Calculated properties

| formula | space group | theory | result |
|---|---|---|---|
| AsAuCu2Se4 | P-42m, no. 111 | PET-OMat-S (machine-learned potential) | cell volume 188.7 Å³; number of formula units Z 1 |
| tetragonal magnesium difluoride | - | DFT-PBEsol | cell volume 65.90 Å³; number of atoms in the cell 6 |
| CsCl-type GdRh | - | AM05 | cell volume 39.50 Å³; number of atoms in the cell 2 |
| Al3As2CuS2 | P-4m2, no. 115 | DFT-r2SCAN | cell volume 164.1 Å³; number of formula units Z 1 |
| Bi2Lu3P | P-3m1, no. 164 | PET-OMat-S (machine-learned potential) | cell volume 160.8 Å³; number of formula units Z 1 |
| Cs4Au2SbP | Amm2 | TM | cell volume 587.5 Å³; number of formula units Z 2 |
| PtMoSe3Te | P3m1 | PBE+D3(BJ) | cell volume (6 atoms) 126.9 Å³; volume per atom 21.15 Å³ |
| CoRuY4 | I422, no. 97 | DFT-r2SCAN | cell volume (Z = 2) 287.2 Å³ |
| In4SrY | I-4m2, no. 119 | DFT (LDA) | cell volume (Z = 2) 332.5 Å³; volume per atom 27.70 Å³ |
| HfNa2O6W | R-3, no. 148 | PET-OMAD-S (machine-learned potential) | cell volume (hexagonal axes) 360.0 Å³; number of atoms in the cell 30; volume per atom 12.00 Å³ |
| cubic gallium monophosphide | - | DFT-r2SCAN | cell volume 162.0 Å³; number of formula units Z 4 |
| tin(IV) hydride | C2/c, no. 15 | DFT (LDA) | cell volume (20 atoms) 248.2 Å³ |
| AsIn4N3 | Pmm2, no. 25 | SevenNet-0 (machine-learned potential) | cell volume (8 atoms) 150.4 Å³ |
| B2 GaNi | Pm-3m, no. 221 | DFT-PBEsol | cell volume (2 atoms) 23.93 Å³ |
| Er4O4S3 | Amm2, no. 38 | DFT-r2SCAN | cell volume (Z = 2) 358.6 Å³ |
| Au2CdSe2SiTe2 | Fmm2, no. 42 | DFT-PBEsol | cell volume (32 atoms) 878.4 Å³ |
| AsGa3Se2SiTe | P3m1, no. 156 | vdW-DF3-opt2 | cell volume (8 atoms) 203.1 Å³; volume per atom 25.39 Å³ |
| Ta3Ga3B | Imm2 | DFT-PBEsol | cell volume 201.9 Å³; number of formula units Z 2 |
| iron(III) phosphide | Cmcm, no. 63 | PET-MAD-S 1.6 (machine-learned potential) | cell volume (8 atoms) 87.91 Å³ |
| AlBeNaTe3 | C2/c, no. 15 | r2SCAN+rVV10 | cell volume (Z = 16) 2710 Å³ |
| Co2Pt3Ni3 | Pm | PET-OMat-S (machine-learned potential) | cell volume (8 atoms) 102.3 Å³; volume per atom 12.79 Å³ |
| BaCu4O5 | I4/mmm, no. 139 | DFT-r2SCAN | cell volume 286.6 Å³; number of atoms in the cell 20 |
| sodium metathioborate | R3m, no. 160 | DFT-PBE | cell volume (hexagonal axes, Z = 3) 216.5 Å³; volume per atom 18.04 Å³ |
| InSnSb | F-43m | DFT-PBEsol | cell volume (12 atoms) 374.6 Å³ |